Formula, Symmetry, Functional, Result
Mo3As2P, #190, rev-vdW-DF2, unit cell volume (Z = 2) 187.7 Å³
Mg3Zr2O7, #139, MACE-MPA-0 (machine-learned potential), unit cell volume 327.5 Å³; number of formula units Z 2